Simulation summary

compound & symmetry & functional & result \\
\hline
Y4ZnSe3 & Pm-3m & DFT (r2SCAN) & Y 4d projected DOS at the Fermi level (states/eV per Y atom) 0.65; Zn 3d projected DOS at the Fermi level (states/eV per Zn atom) 0.012; Se 4p projected DOS at the Fermi level (states/eV per Se atom) 0.070 \\
HfZr6Zn2 & P-1 & DFT (r2SCAN) & Hf 5d projected DOS at the Fermi level (states/eV per Hf atom) 1.06; Zr 4d projected DOS at the Fermi level (states/eV per Zr atom) 1.10; Zn 3d projected DOS at the Fermi level (states/eV per Zn atom) 0.016 \\
Hf2In & I4/mmm & DFT (r2SCAN) & Hf 5d projected DOS at the Fermi level (states/eV per Hf atom) 1.03; In 5s projected DOS at the Fermi level (states/eV per In atom) 0.060; In 5p projected DOS at the Fermi level (states/eV per In atom) 0.43 \\
ScRuGe & P-62m & DFT (r2SCAN) & Sc 3d projected DOS at the Fermi level (states/eV per Sc atom) 0.22; Ru 4d projected DOS at the Fermi level (states/eV per Ru atom) 0.42; Ge 4s projected DOS at the Fermi level (states/eV per Ge atom) 0.012; Ge 4p projected DOS at the Fermi level (states/eV per Ge atom) 0.14 \\
Ca6Pd3Cu & P2_1/m & DFT (r2SCAN) & Ca 3d projected DOS at the Fermi level (states/eV per Ca atom) 0.39; Pd 4d projected DOS at the Fermi level (states/eV per Pd atom) 0.081; Cu 3d projected DOS at the Fermi level (states/eV per Cu atom) 0.055 \\
Ca2LaYTe4 & P2/m & r2SCAN+rVV10 & Ca 3d projected DOS at the Fermi level (states/eV per Ca atom) 0.29; La 5d projected DOS at the Fermi level (states/eV per La atom) 1.13; La 4f projected DOS at the Fermi level (states/eV per La atom) 0.18; Y 4d projected DOS at the Fermi level (states/eV per Y atom) 1.23; Te 5s projected DOS at the Fermi level (states/eV per Te atom) 0.004; Te 5p projected DOS at the Fermi level (states/eV per Te atom) 0.068 \\
Sr3BiO6 & P2_1/c & DFT (r2SCAN) & Sr 4d projected DOS at the Fermi level (states/eV per Sr atom) 0.034; Bi 6s projected DOS at the Fermi level (states/eV per Bi atom) 0.001; Bi 6p projected DOS at the Fermi level (states/eV per Bi atom) 0.004; O 2p projected DOS at the Fermi level (states/eV per O atom) 0.61 \\
Sr3Pt2Sb3 & Cmcm & r2SCAN+rVV10 & Sr 4d projected DOS at the Fermi level (states/eV per Sr atom) 0.18; Pt 5d projected DOS at the Fermi level (states/eV per Pt atom) 0.26; Sb 5s projected DOS at the Fermi level (states/eV per Sb atom) 0.025; Sb 5p projected DOS at the Fermi level (states/eV per Sb atom) 0.31 \\
Sr2PdPtN & P4/mmm & DFT (r2SCAN) & Sr 4d projected DOS at the Fermi level (states/eV per Sr atom) 0.24; Pd 4d projected DOS at the Fermi level (states/eV per Pd atom) 0.044; Pt 5d projected DOS at the Fermi level (states/eV per Pt atom) 0.34; N 2p projected DOS at the Fermi level (states/eV per N atom) 0.34 \\
ScNi15Ge4 & P4/mmm & DFT (r2SCAN) & Sc 3d projected DOS at the Fermi level (states/eV per Sc atom) 0.13; Ni 3d projected DOS at the Fermi level (states/eV per Ni atom) 0.71; Ge 4s projected DOS at the Fermi level (states/eV per Ge atom) 0.020; Ge 4p projected DOS at the Fermi level (states/eV per Ge atom) 0.13 \\
SrZnIn & P6_3/mmc & DFT (r2SCAN) & Sr 4d projected DOS at the Fermi level (states/eV per Sr atom) 0.54; Zn 3d projected DOS at the Fermi level (states/eV per Zn atom) 0.011; In 5s projected DOS at the Fermi level (states/eV per In atom) 0.013; In 5p projected DOS at the Fermi level (states/eV per In atom) 0.82 \\
ordered In3.5Ga1.5Sn & P2/m & DFT (r2SCAN) & In 5s projected DOS at the Fermi level (states/eV per In atom) 0.11; In 5p projected DOS at the Fermi level (states/eV per In atom) 0.32; Ga 4s projected DOS at the Fermi level (states/eV per Ga atom) 0.069; Ga 4p projected DOS at the Fermi level (states/eV per Ga atom) 0.30; Sn 5s projected DOS at the Fermi level (states/eV per Sn atom) 0.080; Sn 5p projected DOS at the Fermi level (states/eV per Sn atom) 0.34 \\
Tl2AlCr2Te6 & C2/m & r2SCAN+rVV10 & Tl 6s projected DOS at the Fermi level (states/eV per Tl atom) 0.14; Tl 6p projected DOS at the Fermi level (states/eV per Tl atom) 0.044; Al 3p projected DOS at the Fermi level (states/eV per Al atom) 0.088; Cr 3d projected DOS at the Fermi level (states/eV per Cr atom) 0.14; Te 5s projected DOS at the Fermi level (states/eV per Te atom) 0.005; Te 5p projected DOS at the Fermi level (states/eV per Te atom) 0.45 \\
Ba12InSi5 & Immm & DFT (r2SCAN) & Ba 5d projected DOS at the Fermi level (states/eV per Ba atom) 0.15; In 5s projected DOS at the Fermi level (states/eV per In atom) 0.003; In 5p projected DOS at the Fermi level (states/eV per In atom) 1.23; Si 3p projected DOS at the Fermi level (states/eV per Si atom) 0.15 \\
MgTi & Cmme & DFT (r2SCAN) & Ti 3d projected DOS at the Fermi level (states/eV per Ti atom) 0.77 \\
Pd4Pt2Bi & C2/m & DFT (r2SCAN) & Pd 4d projected DOS at the Fermi level (states/eV per Pd atom) 0.64; Pt 5d projected DOS at the Fermi level (states/eV per Pt atom) 1.30; Bi 6s projected DOS at the Fermi level (states/eV per Bi atom) 0.14; Bi 6p projected DOS at the Fermi level (states/eV per Bi atom) 0.44 \\
Ti3Nb2Ga & P-3m1 & DFT (r2SCAN) & Ti 3d projected DOS at the Fermi level (states/eV per Ti atom) 0.68; Nb 4d projected DOS at the Fermi level (states/eV per Nb atom) 0.48; Ga 4s projected DOS at the Fermi level (states/eV per Ga atom) 0.015; Ga 4p projected DOS at the Fermi level (states/eV per Ga atom) 0.17 \\
NaAuSn & Pnma & DFT (r2SCAN) & Au 5d projected DOS at the Fermi level (states/eV per Au atom) 0.060; Sn 5s projected DOS at the Fermi level (states/eV per Sn atom) 0.039; Sn 5p projected DOS at the Fermi level (states/eV per Sn atom) 0.45 \\
LaMgAuGa & F-43m & DFT (r2SCAN) & La 5d projected DOS at the Fermi level (states/eV per La atom) 0.47; La 4f projected DOS at the Fermi level (states/eV per La atom) 0.10; Au 5d projected DOS at the Fermi level (states/eV per Au atom) 0.077; Ga 4s projected DOS at the Fermi level (states/eV per Ga atom) 0.035; Ga 4p projected DOS at the Fermi level (states/eV per Ga atom) 0.55 \\
Ag9Ga2Sn & P4/mmm & DFT (r2SCAN) & Ag 4d projected DOS at the Fermi level (states/eV per Ag atom) 0.057; Ga 4s projected DOS at the Fermi level (states/eV per Ga atom) 0.12; Ga 4p projected DOS at the Fermi level (states/eV per Ga atom) 0.59; Sn 5s projected DOS at the Fermi level (states/eV per Sn atom) 0.11; Sn 5p projected DOS at the Fermi level (states/eV per Sn atom) 0.63 \\
SmPdSi & Pnma & DFT (r2SCAN) & Sm 5d projected DOS at the Fermi level (states/eV per Sm atom) 0.62; Pd 4d projected DOS at the Fermi level (states/eV per Pd atom) 0.32; Si 3p projected DOS at the Fermi level (states/eV per Si atom) 0.61 \\
Cu2Au2In & C2/m & DFT (r2SCAN) & Cu 3d projected DOS at the Fermi level (states/eV per Cu atom) 0.098; Au 5d projected DOS at the Fermi level (states/eV per Au atom) 0.075; In 5s projected DOS at the Fermi level (states/eV per In atom) 0.13; In 5p projected DOS at the Fermi level (states/eV per In atom) 0.42 \\
TaNb2As & I-4 & DFT (r2SCAN) & Ta 5d projected DOS at the Fermi level (states/eV per Ta atom) 0.54; Nb 4d projected DOS at the Fermi level (states/eV per Nb atom) 0.71; As 4s projected DOS at the Fermi level (states/eV per As atom) 0.006; As 4p projected DOS at the Fermi level (states/eV per As atom) 0.064 \\
La4CoSnSb & Cmcm & DFT (r2SCAN) & Sb 5p projected DOS at the Fermi level (states/eV per Sb atom) 0.049 \\